Calculated properties

## L12 MnZn3 [Pm-3m]
r²SCAN results
isochoric heat capacity (50 K): 28.0 J/(mol K)
isochoric heat capacity (100 K): 66.8 J/(mol K)
isochoric heat capacity (200 K): 89.6 J/(mol K)
isochoric heat capacity (298 K): 94.8 J/(mol K)
isochoric heat capacity (600 K): 98.4 J/(mol K)
isochoric heat capacity (1000 K): 99.2 J/(mol K)